First-principles data

r2SCAN run on orthorhombic Y2Pt (space group Pnma), +2% biaxial strain parallel to (100) finished: longest Y–neighbour distance in the first coordination sphere = 3.056 Å, strain component in the direction normal to (100) = -1.985 %